Computed values

compound, space group, system, theory, result
AlGa₆In₂, Cmmm, -, r²SCAN, plasma frequency 7.35 eV; rms Fermi velocity 10.3 ×10⁵ m/s; resistivity times mean free path 10.0 ×10⁻¹⁶ Ω m²; lowest plasma frequency 6.52 eV; highest plasma frequency 8.40 eV; resistivity times mean free path along best axis 8.09 ×10⁻¹⁶ Ω m²
MoFe₂O₆, Pbcn, -, r²SCAN, formation energy -1.85 eV/atom
Al₄Sc₅Y, P4/mmm, -, GGA-PBEsol, lowest optical phonon at the zone centre (negative if imaginary) 82.96 cm⁻¹; resistivity from phonons at 300 K (in the basal plane) 81.70 μΩ cm; resistivity from phonons at 300 K (along c) 136.4 μΩ cm; electron-phonon coupling constant λ 0.739; electrons' mean free path at 300 K 3.438 nm
SrMgI4, P2/m, -, r2SCAN+rVV10, volume 39.7 Å³/atom
SrSe₂, C2/c, -, r2SCAN+rVV10, elastic constant (C11) 91.3 GPa; elastic constant (C12) 28.4 GPa; elastic constant (C13) 21.5 GPa; elastic constant (C22) 54.5 GPa; elastic constant (C23) 32.2 GPa; elastic constant (C33) 59.5 GPa
KLaS₂ (potassium lanthanum sulfide), R3̄m, uniaxial strain ε = -3% along [11̄00], GGA-PBEsol, "energy relative to the unstrained cell 5.364 meV/atom; uniaxial stress, positive in tension -1.982 GPa"
K2NaFeCl6, Fm-3m, -, r2SCAN+U+rVV10, electron density of states mass 8.3 m_e; effective density of conduction states at 300 K 6e+20 per cm³; distance to the next conduction band of its spin 0.00 eV; hole mass 2.1 m_e; hole density of states mass 3.9 m_e; effective density of valence states at 300 K 1.9e+20 per cm³
Ga₃AuPt₄Ca₂, P4̄m2, -, r²SCAN, interband ε2 (3 eV) 9.5; interband ε2 (5 eV) 5.6
C₁₄H₂₀CoN₁₀O₈, P1̄, -, r2SCAN+rVV10, hole mass (along a) 20 m_e
CoPO₃F·3H₂O, P1̄, -, r2SCAN+U+rVV10, elastic constant (C45) 0.6 GPa; elastic constant (C46) -4.4 GPa; elastic constant (C56) -6.8 GPa
Cu₃Mn₃Se₈, R3̄m, magnetic configuration: parallel, WC, net magnetic moment 0.63 μB/atom
Al₂PdLa₈, C2/m, -, r²SCAN, "electrons per atom (filled shells, La 5d) 2.3; band centre from the Fermi level (filled shells, La 5d) -1.28 eV; electrons per atom (filled shells, La 4f) 0.1; band centre from the Fermi level (filled shells, La 4f) -0.97 eV; electrons per atom (filled shells, Pd 4d) 9.2; band centre from the Fermi level (filled shells, Pd 4d) -3.50 eV"
RbLuCdSe3, Cmcm, -, r2SCAN+rVV10, energy above hull 30 meV/atom; cohesive energy 4.00 eV/atom; density 5.89 g/cm³
TaRh6Ga5, Cmmm, -, r²SCAN, permittivity at 633 nm (ε1) 8.8; permittivity at 633 nm (ε2) 17
YKTe₂, R3̄m, -, Boltzmann equation in r2SCAN+rVV10, "share of the lattice thermal conductivity that is tunnelling between modes at 300 K by the Boltzmann equation in r2SCAN 2.27 %; ratio of the best direction's lattice thermal conductivity to the worst's at 300 K by the Boltzmann equation in r2SCAN 1.74; lattice thermal conductivity in its worst direction at 300 K by the Boltzmann equation in r2SCAN 2.42 W/(m K); mean width of the phonons, as a share of their frequency, at 300 K by the Boltzmann equation in r2SCAN 1.34 %; mean lattice thermal conductivity in r2SCAN with dispersion forces at 300 K 3.6 W/(m K)"
GaMnYO₅, Pbam, calculated at 300 K, r2SCAN+U, frequency below which heat is carried in 100 nm grains (50%) 99 cm-1; frequency below which heat is carried in 100 nm grains (90%) 268 cm-1
Zn₃Ir₄Ti, I4/mmm, -, r²SCAN, states at the Fermi level per eV per atom of its element (Ti 3d) 0.32; states at the Fermi level per eV per atom of its element (Ir 5d) 0.39; states at the Fermi level per eV per atom of its element (Zn 3d) 0.024
Ca2Mg(PO4)2·2H2O, P-1, at 600 K, r²SCAN, frequency below which heat is carried (50%) 87 cm-1; frequency below which heat is carried (90%) 273 cm-1
BeSeO₃·H₂O, P2₁2₁2₁, substitutional copper impurity at the beryllium site, HSE, transition level above valence band (-2/-3) 5.99 eV
GaOsNbMg, F4̄3m, -, r²SCAN, mean Bader charge (Mg) 1.59 e; mean Bader charge (Nb) 0.76 e; mean Bader charge (Os) -2.10 e; mean Bader charge (Ga) -0.25 e
SnZnCaSr, F4̄3m, -, r²SCAN, plasmonic quality −ε1/ε2 at 633 nm 0.28; sunlight absorbed by an opaque piece 38 %; daylight through a 10 nm film 33 %; mean interband ε2 from 800 to 2500 nm 52
MoN2, P-6m2, -2% biaxial strain in the (0001) plane, GGA-PBEsol, lowest optical phonon at the zone centre (negative if imaginary) 591.7 cm⁻¹; mean lattice thermal conductivity at 300 K 188.6 W/(m K); lattice thermal conductivity across the c axis at 300 K 171.8 W/(m K); lattice thermal conductivity along the c axis at 300 K 222.2 W/(m K); mean lattice thermal conductivity at 300 K with a single isotope of each element 264.9 W/(m K)
CrGaTl₂F₆, Pmmn, -, r2SCAN+U, "electrons per atom (filled shells, Ga 4p) 0.7; band centre from the valence band top (filled shells, Ga 4p) -4.04 eV; electrons per atom (filled shells, Cr 3d) 3.9; band centre from the valence band top (filled shells, Cr 3d) -2.65 eV; electrons per atom (filled shells, F 2p) 5.6; band centre from the valence band top (filled shells, F 2p) -4.38 eV"
trirutile magnesium tantalate, -, -, r²SCAN, nearest neighbours (Ta–O) 1.97 Å; nearest neighbours (Mg–O) 2.08 Å
Sr2Mg6Ga3, P-62m, -, r²SCAN, interband ε2 (3 eV) 11; interband ε2 (5 eV) 2.7
Ga₇Pt₃, Im3̄m, -, isotropic Eliashberg theory in r2SCAN, superconducting temperature by isotropic Eliashberg theory 0.0 K
ZnTlCsF₆, Imma, -, r²SCAN, energy above hull 4 meV/atom; cohesive energy 3.52 eV/atom; density 5.31 g/cm³; formation energy with spin-orbit coupling -2.451 eV/atom
V3Mo2Pd, P4/mmm, -, r2SCAN-L, density of states within about 0.2 eV of the Fermi level 1.077 states/eV per atom
Sc₂S, P4/nmm, -, HSE, density of states within about 0.2 eV of the Fermi level 0.548 states/eV per atom
R3̄m MgAl₂Se₄(0001)/Fd3̄m Ge(111) interface, -, -, r2SCAN+rVV10 with HSE06 band edges, valence offset (film less substrate) -0.925 eV; conduction offset (film less substrate) 0.363 eV
YCsSe₄, P4/nbm, calculated at 600 K, r2SCAN+rVV10, median free path (heat carriers) 10 nm; median speed (heat carriers) 2.0 km/s; median lifetime (heat carriers) 5.1 ps
MgPt2In4, R-3m, -, r²SCAN, permittivity at 633 nm (ε1) -13; permittivity at 633 nm (ε2) 11